SbO(AsO<sub>4</sub>) (space group C2/c, no. 15) was studied in AFQMC on cohesion (against r2SCAN), where its correction by AFQMC to the cohesive energy equals 0.00 eV per atom.
LiZnN (space group F-43m) was studied in AFQMC on cohesion (against r2SCAN), where its correction by AFQMC to the cohesive energy equals 0.02 eV per atom.
Within AFQMC on cohesion (against r2SCAN+rVV10), Be<sub>3</sub>N<sub>2</sub> (space group P6<sub>3</sub>/mmc, no. 194) is found to have a correction by AFQMC to the cohesive energy of -0.23 eV per atom.